Computed values

Within DFT-PBEsol, K<sub>2</sub>TeS<sub>3</sub> (potassium thiotellurite) (Cc, monoclinic) is found to have an E<sub>f</sub> of -0.75 eV per atom.